DFT results

## orthorhombic Al4RuMn3Mg4 in Immm, orthorhombic
PBEsol results
mean Mn–neighbor distance (10 nearest neighbors): 2.652 Å